crystal	symmetry	system	functional	ω at 50% κ_ph accumulation [cm⁻¹]	ω at 90% κ_ph accumulation [cm⁻¹]
Al4 O9 Sr3	P-1, #2	temperature: 300 K	r2SCAN	48	164
Ba1 Mn2 O14 Si4 Sr2	C2, #5	temperature: 600 K	r2SCAN+U	58	282